compound, space group, case, method, remark, result, experimental value
SrCaPd2Au8, "Imm2, No. 44", -, GGA-PBEsol, -, average DOS within approximately ±0.4 eV of the Fermi level 0.278 states/eV per atom; Hill shear modulus 42.97 GPa; E_VRH 115.4 GPa; highest zone-center phonon frequency of the computed cell 208.8 cm⁻¹; formation energy referenced to the P-6m2 phases of SrPdAu4 and CaPdAu4 -0.948 meV/atom; ν (Hill average) 0.343, -
Cu3Au-type CrPt3, -, -, r²SCAN, -, average DOS within approximately ±0.4 eV of the Fermi level 1.089 states/eV per atom; DOS spin polarization near EF 50.86 %; largest on-site spin moment 3.170 μ_B; orbital magnetic moment of the most magnetic element 0.154 μ_B, "ordered moment = 2.22 μB (for Cr, 300 K, ordered alloy)"
NiIn2, "Fm-3m, No. 225", -, LDA, doubtful, average DOS within approximately ±0.4 eV of the Fermi level 0.388 states/eV per atom, -
LaRuFeP2, "I-4m2, No. 119", "point defect Hf_La, 1 in 5", vdW-DF3-opt2, -, average DOS within approximately ±0.4 eV of the Fermi level 0.547 states/eV per atom, -